Calculated properties

r2SCAN meta-GGA gives Ru7Pb3 in C2/m, #12 a mean distance between the Pb site and its first-shell neighbors of 2.939 Å.